Calculated properties

With PBE0, we obtain for monoclinic Ba7 Eu1 O16 (Cm) a cell volume V (48 atoms) of 785.3 Å³.
Calculations on Ta4WCr (P4/mmm) with PET-OMat-S (machine-learned potential) yield a unit cell volume (Z = 1) of 100.7 Å³ and a volume per atom of 16.79 Å³.
Calculations on monoclinic Cs2 Pb1 S4 Th1 (P2/m) with MACE-MPA-0+D3(BJ) (machine-learned potential) yield a unit cell volume of 252.2 Å³ and a number of formula units Z of 1.
Calculations on cubic Co4 Nb1 Ti1 (F-43m) with MACE-MPA-0 (machine-learned potential) yield a unit cell volume of 303.9 Å³, a number of formula units Z of 4 and a volume per atom of 12.66 Å³.
Calculations on rhombohedral Al1 Ga1 Se6 Zn3 (R3m) with BEEF-vdW yield a cell volume V (hexagonal axes) of 794.5 Å³, a number of atoms in the cell of 33 and a volume per atom of 24.08 Å³.
Calculations on rhombohedral Ge1 Li8 O6 (R-3) with SevenNet-l3i5 (machine-learned potential) yield a unit cell volume (hexagonal axes) of 377.2 Å³ and a number of atoms in the cell of 45.
Calculations on cubic Cu2 O4 Sn1 (Fd-3m) with MACE-MPA-0 (machine-learned potential) yield a unit cell volume (56 atoms) of 653.9 Å³ and a volume per atom of 11.68 Å³.
With BEEF-vdW, we obtain for monoclinic aluminum chloride (C2/m) a unit-cell volume of 385.4 Å³ and a number of atoms in the cell of 16.
Calculations on MoCrN (P4/nmm) with OFR2 yield a conventional cell volume of 62.81 Å³, a number of atoms in the cell of 6 and a volume per atom of 10.47 Å³.
With WC, we obtain for hexagonal Ag3 As1 Ca3 Sb2 (P-62m) a unit cell volume of 209.0 Å³ and a number of formula units Z of 1.
Calculations on trigonal Al2 Ta1 Ti1 (P3m1) with EAM (force field) (remark: doubtful: it relaxed to a cell whose proportions differ from the given one's by over 8%) yield a unit-cell volume of 210.5 Å³ and a number of atoms in the cell of 12.
With DFT-r2SCAN, we obtain for monoclinic Al2 Nb1 Ti2 (C2/m) a unit cell volume (60 atoms) of 989.4 Å³.
Calculations on cubic Bi1 Mg32 Si15 (Im-3m) with r²SCANh yield a conventional cell volume of 2062 Å³ and a number of atoms in the cell of 96.
With BLYP+D3(BJ), we obtain for monoclinic F6 N1 O2 P1 (C2/m) a cell volume (Z = 2) of 222.8 Å³ and a volume per atom of 11.14 Å³.
Calculations on cubic Al3 Cu12 Fe1 S16 (I-43m) with DFT-r2SCAN yield a cell volume of 1139 Å³, a number of atoms in the cell of 64 and a volume per atom of 17.79 Å³.
With PBE+U, we obtain for trigonal Cu1 F6 Fe1 Sr1 (P-31c) a volume of the conventional unit cell of 269.8 Å³ and a number of atoms in the cell of 18.
With DFT-HSE06, we obtain for cubic Cd1 Mg2 Nd1 (Fm-3m) a volume of the unit cell of 408.4 Å³ and a number of formula units Z of 4.
With MACE-MPA-0+D3(BJ) (machine-learned potential), we obtain for orthorhombic As3 Ga2 In1 (C222) a unit cell volume of 596.1 Å³ and a number of atoms in the cell of 24.
Calculations on Cd14SnTe16 (I-42m) with r²SCAN+rVV10 yield a unit cell volume of 2180 Å³ and a number of formula units Z of 2.
Calculations on rhombohedral Be1 K3 P2 Rb1 (R3m) with SevenNet-l3i5+D3(BJ) (machine-learned potential) yield a unit-cell volume (hexagonal axes) of 658.3 Å³ and a number of formula units Z of 3.
With EAM (force field), we obtain for tetragonal Co3 Fe3 Pd1 (I4mm) a unit cell volume (Z = 2) of 165.0 Å³.
Calculations on orthorhombic Al1 V1 (Cmmm) with r²SCAN+D3(BJ)-ATM yield a cell volume (4 atoms) of 55.47 Å³.
With MACE-MPA-0 (machine-learned potential), we obtain for tetragonal Ag1 As1 Li2 S4 (I-42m) a conventional cell volume (16 atoms) of 346.2 Å³.
With DFT-r2SCAN, we obtain for La4IrO7 (C2/m) a unit cell volume (Z = 2) of 372.4 Å³ and a volume per atom of 15.52 Å³.
With DFT (LDA), we obtain for orthorhombic S4 Sn1 Ti1 (Imma) a volume of the unit cell (Z = 4) of 496.0 Å³.
Calculations on tetragonal Cs2 Mg1 Te4 Ti1 (I-42m) with PET-OMat-S (machine-learned potential) yield a unit-cell volume (16 atoms) of 644.1 Å³.
With DFT-r2SCAN, we obtain for tetragonal Cd2 Ge1 N4 Si1 (I-4) a unit cell volume of 198.1 Å³ and a number of formula units Z of 2.
With DFT-PBEsol, we obtain for orthorhombic Al1 Ba4 Ga1 In2 O10 (Imm2) a unit cell volume of 550.6 Å³, a number of atoms in the cell of 36 and a volume per atom of 15.29 Å³.
Calculations on ZnTe (P63/mmc) with PET-OMAD-S (machine-learned potential) yield a volume of the conventional unit cell of 91.81 Å³, a number of formula units Z of 2 and a volume per atom of 22.95 Å³.
Calculations on monoclinic In2 S4 Te1 (C2/m) with rVV10 yield a volume of the conventional unit cell of 374.2 Å³ and a number of formula units Z of 2.
With DFT-HSE06, we obtain for 1T-platinum disulfide (remark: it relaxed far from the starting structure) a volume of the unit cell of 69.66 Å³, a number of formula units Z of 1 and a volume per atom of 23.22 Å³.
With PET-OMAD-S (machine-learned potential), we obtain for cubic Ag3 Te4 V1 (P-43m) a unit cell volume (8 atoms) of 255.5 Å³.